DFT-HSE06 gives a F atom occupying an O site (FO) in amorphous Y40O60 (at.%) (avg. over sites) (remark: this method failed its lab check; a learned potential made the glass; the carrier often lies away from the defect) a trap level E_t − E_v (+1/0) of 4.58 eV, a trap depth E_c − E_t (+1/0) of 0.62 eV, a trap level E_t − E_v (0/-1) of 4.70 eV, a trap depth E_c − E_t (0/-1) of 0.50 eV, a trap level E_t − E_v (+1/-1) of 4.64 eV and a trap depth E_c − E_t (+1/-1) of 0.56 eV.